First-principles data

Within r²SCAN with HSE06 band edges, an arsenic vacancy in MgSiAsP [Cc] is found to have a number of unpaired spins in charge state +3 of 0.00, a number of unpaired spins in charge state +2 of 1, a number of unpaired spins in charge state +1 of 0.00, a number of unpaired spins in charge state 0 of 1 and a number of unpaired spins in charge state -1 of 0.00.
Within r²SCAN with HSE06 band edges, Al on C's site in Mg2B24C [P-4n2] (remark: further charges may be stable) is found to have a number of unpaired spins in charge state +3 of 0.00, a number of unpaired spins in charge state +1 of 0.00, a number of unpaired spins in charge state 0 of 1 and a number of unpaired spins in charge state -1 of 0.00.
Within r²SCAN+rVV10 with HSE06 band edges, an oxygen atom occupying a chlorine lattice site in TaI₂Cl₂ [Immm] is found to have a number of unpaired spins in charge state +1 of 0.00, a number of unpaired spins in charge state 0 of 1 and a number of unpaired spins in charge state -1 of 0.00.
Within r²SCAN+rVV10 with HSE06 band edges, Al vacancy in Ba2CaAl2As4 [C2/m] (remark: further charges may be stable) is found to have a number of unpaired spins in charge state -1 of 0.00 and a number of unpaired spins in charge state -2 of 1.
Ge vacancy in CuAlGeS4 [I-4] was studied in r²SCAN with HSE06 band edges (remark: further charges may be stable), where its number of unpaired spins in charge state +1 equals 1, its number of unpaired spins in charge state 0 equals 0.00, its number of unpaired spins in charge state -1 equals 1, its number of unpaired spins in charge state -2 equals 0.00 and its number of unpaired spins in charge state -3 equals 1.
Within r²SCAN with HSE06 band edges, a barium antisite on the zirconium site in barium zirconate [R-3c] is found to have a number of unpaired spins in charge state +3 of 1, a number of unpaired spins in charge state +2 of 0.00, a number of unpaired spins in charge state 0 of 0.00 and a number of unpaired spins in charge state -2 of 0.00.
V vacancy in sulvanite-type Cu3VTe4 [P-43m] was studied in r²SCAN+rVV10 with HSE06 band edges (remark: further charges may be stable), where its number of unpaired spins in charge state +1 equals 0.00, its number of unpaired spins in charge state 0 equals 1, its number of unpaired spins in charge state -1 equals 2 and its number of unpaired spins in charge state -2 equals 3.
An oxygen vacancy in sodium rhodium zirconium oxide NaRhZrO₄ [Imma] (8h site at (0, 0.05, 0.25)) was studied in r²SCAN with HSE06 band edges (remark: further charges may be stable), where its number of unpaired spins in charge state 0 equals 0.00, its number of unpaired spins in charge state -1 equals 1 and its number of unpaired spins in charge state -2 equals 0.00.